Calculated properties

GeNi<sub>3</sub>PtSi (P3m1) by r2SCAN meta-GGA => unit cell volume (Z = 1) 72.12 Å³
rock-salt BrK (Fm-3m) by TPSS => unit cell volume (8 atoms) 307.3 Å³
Br<sub>6</sub>CaTh (C2/m) by rVV10 => unit cell volume (Z = 2) 566.0 Å³
FeGaO<sub>3</sub> (Pm-3m) by SevenNet-0 (machine-learned potential) => unit cell volume (Z = 1) 55.67 Å³, volume per atom 11.13 Å³
Cu2In2STe3 (C2) by PET-MAD-S 1.6 (machine-learned potential) => unit cell volume 443.7 Å³, number of formula units Z 2
HfPdSi (Pnma) by SevenNet-l3i5 (machine-learned potential) => unit cell volume (12 atoms) 195.7 Å³, volume per atom 16.31 Å³
CdS (P42/mnm) by r2SCAN meta-GGA => unit cell volume (Z = 4) 213.9 Å³
SrCuNiZn2 (Cmcm) by DFT-LDA => unit cell volume (20 atoms) 332.8 Å³
Ag<sub>3</sub>O (P-31m) by r2SCAN+SOC => unit cell volume (Z = 2) 121.8 Å³, volume per atom 15.23 Å³
O<sub>2</sub>Sc (C2/m) by r2SCAN meta-GGA => unit cell volume 126.5 Å³, number of atoms in the cell 12
AlIn (Imma) by DFT (PBE) => unit cell volume 356.9 Å³, number of formula units Z 8, volume per atom 22.31 Å³
AsC<sub>2</sub>HgNb<sub>4</sub> (P-6m2) by r2SCAN meta-GGA => unit cell volume (8 atoms) 120.8 Å³
AlAuCaSr (Amm2) by DFT (PBEsol) => unit cell volume 225.6 Å³, number of atoms in the cell 8
As<sub>2</sub>BeSi<sub>3</sub> (I-4m2) by r2SCAN meta-GGA => unit cell volume (12 atoms) 232.6 Å³, volume per atom 19.38 Å³
O<sub>6</sub>ScSn<sub>2</sub>V (P4/mmm) by PET-OMat-S (machine-learned potential) => unit cell volume 127.7 Å³, number of atoms in the cell 10, volume per atom 12.77 Å³
Cs2AgBiCl6 double perovskite (Fm-3m) by r2SCAN meta-GGA => unit cell volume 1269 Å³, number of atoms in the cell 40
Ba<sub>3</sub>Cs (Fm-3m) by PET-OMat-S (machine-learned potential) => unit cell volume 1153 Å³, number of formula units Z 4
Cr<sub>2</sub>Ta<sub>5</sub>V (I4/mmm) by HSE06 hybrid DFT => unit cell volume (Z = 2) 253.6 Å³, volume per atom 15.85 Å³
MnPtY (Pmma) by DFT (PBEsol) (remark: not the ground state) => unit cell volume (Z = 2) 113.1 Å³, volume per atom 18.85 Å³
Ti3Se4 (P63/m) by r2SCAN+D4 => unit cell volume 300.0 Å³, number of formula units Z 2
SnSb2O4 (R-3m) by PBE+D3(BJ) => unit cell volume (hexagonal axes) 334.7 Å³, number of atoms in the cell 21, volume per atom 15.94 Å³
Sr2InTeSe5 (Cmc21) by r2SCAN+rVV10 => unit cell volume 1016 Å³, number of formula units Z 4
AsAuCs<sub>2</sub> (Cmcm) by DFT (PBEsol) => unit cell volume 562.9 Å³, number of formula units Z 4, volume per atom 35.18 Å³
β-MnO<sub>2</sub> by MACE-MPA-0 (machine-learned potential) => unit cell volume (Z = 2) 58.69 Å³
Ta3Al2Si4 (C2) by r2SCAN meta-GGA => unit cell volume (18 atoms) 270.4 Å³
O<sub>2</sub>Si (P6<sub>2</sub>22) by DFT-LDA => unit cell volume (Z = 3) 121.3 Å³, volume per atom 13.47 Å³
AsCdNa (Pnma) by DFT (PBE) => unit cell volume 281.2 Å³, number of formula units Z 4
Al<sub>2</sub>GaInNSb<sub>3</sub> (Amm2) by HSE06 hybrid DFT => unit cell volume (16 atoms) 439.1 Å³
Cd<sub>3</sub>S<sub>3</sub>SeZn (Imm2) by Stillinger-Weber (force field) => unit cell volume 775.7 Å³, number of formula units Z 4
U3Si (I4/mcm) by r2SCAN+rVV10 => unit cell volume 299.0 Å³, number of formula units Z 4
Au<sub>5</sub>LaS<sub>4</sub> (P-1) by PET-MAD-S 1.6 (machine-learned potential) => unit cell volume (10 atoms) 237.2 Å³, volume per atom 23.72 Å³
K<sub>2</sub>O (I4<sub>1</sub>/amd) by r2SCAN meta-GGA => unit cell volume (Z = 4) 351.1 Å³, volume per atom 29.26 Å³